{"formula": "BaSeO₃ (barium selenite)", "sg": "P2₁/m", "xc": "DFT-r2SCAN", "conduction-band effective mass 5° off the bc-plane normal [m₀]": 1.1, "electron m* (∥ b) [m₀]": 1.4, "electron m* at 5° relative to the c axis [m₀]": 2.2}
{"formula": "C11H17ClPd", "sg": "P-1", "xc": "r2SCAN+rVV10", "electron effective mass along an axis tilted 9 degrees from [111] [m₀]": 4.7, "electron effective mass along an axis tilted 13 degrees from [1−10] [m₀]": 6.4, "electron effective mass along an axis tilted 20 degrees from [11−1] [m₀]": 28}
{"formula": "H₇Mg₂Pu", "sg": "P4₁2₁2", "xc": "DFT-r2SCAN", "effective mass of conduction electrons within the a–b plane [m₀]": 24, "electron effective mass me* along the c direction [m₀]": 4.0}
{"formula": "CoTi₂O₅ (cobalt dititanate)", "sg": "C2/c", "xc": "r2SCAN+U", "electron m* at 9° relative to the c axis [m₀]": 1.9, "conduction-band effective mass 9° off the bc-plane normal [m₀]": 8.5, "electron m* (∥ b) [m₀]": 19}
{"formula": "C₂₂H₄₂", "sg": "P-1", "xc": "r2SCAN+rVV10", "electron effective mass along an axis tilted 9 degrees from [1−10] [m₀]": 1.2, "electron effective mass along an axis tilted 18 degrees from [10−1] [m₀]": 3.0, "electron effective mass along an axis tilted 26 degrees from [111] [m₀]": 11}
{"formula": "ordered Ba₁.₅Ca₀.₅PN₃", "sg": "P-3m1", "xc": "DFT-r2SCAN", "effective mass of conduction electrons within the a–b plane [m₀]": 0.78, "electron effective mass me* along the c direction [m₀]": 0.25}
{"formula": "CaCl₆FeNa₂", "sg": "P1", "xc": "r2SCAN+U", "electron effective mass along an axis tilted 6 degrees from [011] [m₀]": 11, "electron effective mass along an axis tilted 11 degrees from [01−1] [m₀]": 31, "conduction-band effective mass 9° off the bc-plane normal [m₀]": 47}
{"formula": "ClO₆Sb₃Te", "sg": "Cm", "xc": "r2SCAN+rVV10", "electron m* (∥ b) [m₀]": 0.43, "me* (4° from [100]) [m₀]": 1.4, "electron mass 4° off the ab-plane normal [m₀]": 10}
{"formula": "YFePoO6", "sg": "P-31c", "xc": "r2SCAN+U", "effective mass of conduction electrons within the a–b plane [m₀]": 0.95, "electron effective mass me* along the c direction [m₀]": 1.7}
{"formula": "F₄GeV", "sg": "Pmn2₁", "xc": "r2SCAN+U", "conduction-band effective mass along a [m₀]": 0.83, "electron effective mass me* along the c direction [m₀]": 1.1, "electron m* (∥ b) [m₀]": 1.4}
{"formula": "Ba₂MgP₂", "sg": "Ibam", "xc": "r2SCAN+rVV10", "electron effective mass me* along the c direction [m₀]": 0.21, "electron m* (∥ b) [m₀]": 0.57, "conduction-band effective mass along a [m₀]": 0.75}
{"formula": "La2FePtO6", "sg": "P-1", "xc": "r2SCAN+U", "electron effective mass along an axis tilted 21 degrees from [111] [m₀]": 1.4, "electron effective mass along an axis tilted 20 degrees from [1−1−1] [m₀]": 1.5, "electron effective mass along an axis tilted 10 degrees from [101] [m₀]": 2.4}